ZrSe2 (zirconium diselenide) [P42/nmc, No. 137]; DFT-LDA; unit cell volume 135.9 Å³; number of atoms in the cell 6
AgCdGaSe3 [Cm, No. 8]; DFT-LDA; unit-cell volume (Z = 2) 300.9 Å³; volume per atom 25.08 Å³